Compound & Space group & Theory & Result \\
\hline
CaLa$_2$Zn$_6$ & No. 191 & SG4 & cell volume V (Z = 1) 192.7 Å³; volume per atom 21.41 Å³ \\
BaSrNi2As4 & Amm2 & r²SCAN & cell volume V 333.3 Å³; number of formula units Z 2 \\
PtPdNi$_2$Si$_4$ & No. 6 & RPBE & cell volume V 112.8 Å³; number of formula units Z 1 \\
calcium tellurite & No. 14 & MACE-MPA-0 (machine-learned potential) & cell volume V 323.3 Å³; number of formula units Z 4 \\
Gd$_3$Sc$_3$Pd$_2$Ge & No. 189 & GGA-PBE & cell volume V (9 atoms) 211.8 Å³ \\
antifluorite Cu2Se & Fm-3m & GGA-PBE & cell volume V 199.2 Å³; number of atoms in the cell 12 \\
C$_4$H$_{12}$Br$_6$O$_4$Ta$_2$ & No. 2 & r2SCAN+D3(BJ) & cell volume V (Z = 1) 410.9 Å³ \\
PbBiBr$_5$ & No. 11 & r2SCAN+rVV10 & cell volume V (14 atoms) 452.2 Å³ \\
YNi$_2$Ga$_2$C & No. 139 & PET-OMat-S (machine-learned potential) & cell volume V (12 atoms) 183.0 Å³; volume per atom 15.25 Å³ \\
Nb$_2$SiC & No. 194 & MACE-MPA-0 (machine-learned potential) & cell volume V (8 atoms) 112.0 Å³ \\
Ca$_2$ZnGa & No. 38 & r²SCAN & cell volume V 205.8 Å³; number of formula units Z 2; volume per atom 25.73 Å³ \\
CaAg$_2$MgCl$_6$ & No. 146 & r²SCAN & cell volume V (hexagonal axes, 30 atoms) 713.1 Å³ \\